Bi2FeInO6 in No. 7 / r2SCAN+U / formation enthalpy: -1.56 eV atom⁻¹
La4Sb2N in I4/mmm / r2SCAN+rVV10 / formation enthalpy: -1.32 eV atom⁻¹
MnIr2Al4 in No. 166 / DFT-r2SCAN / formation enthalpy: -0.85 eV atom⁻¹
Pd3Ag13 in No. 38 / DFT-r2SCAN / formation enthalpy: -0.05 eV atom⁻¹
TiO3 in No. 63 / r2SCAN+D3(BJ) / formation enthalpy: -2.36 eV atom⁻¹
Rb2CdSnO4 in I-4 / DFT-r2SCAN / formation enthalpy: -1.58 eV atom⁻¹
Sc4PTe4 in No. 12 / DFT-HSE06 / formation enthalpy: -1.51 eV atom⁻¹
V2Te in P4/nmm / DFT (LDA) (remark: doubtful: it includes the strain energy of another functional's geometry) / formation enthalpy: -0.17 eV atom⁻¹
In(OH)3 in No. 148 / r2SCAN+D4 / formation enthalpy: -1.40 eV atom⁻¹; vs expt.: In(OH)3 (Im-3): formation enthalpy -895 kJ/mol (298 K)
ZnInHfN3 in No. 9 / DFT-r2SCAN / formation enthalpy: -0.75 eV atom⁻¹
MnCoGe in No. 189 / DFT (LDA) (remark: doubtful: it includes the strain energy of another functional's geometry) / formation enthalpy: -0.12 eV atom⁻¹
antifluorite Rb2O / r2SCAN+rVV10 / formation enthalpy: -1.12 eV atom⁻¹; vs expt.: formation enthalpy -78.9 kcal/mol (marked doubtful in source)
TiVNbN3 in No. 156 / DFT-PBEsol / formation enthalpy: -1.40 eV atom⁻¹
Sc3Cu4Si4 in No. 71 / DFT-r2SCAN / formation enthalpy: -0.58 eV atom⁻¹
NbSbO4 in P21/c / DFT-HSE06 / formation enthalpy: -2.16 eV atom⁻¹
Pb2AlNbO6 in No. 123 / DFT-HSE06 (remark: doubtful: it includes the strain energy of another functional's geometry) / formation enthalpy: -2.21 eV atom⁻¹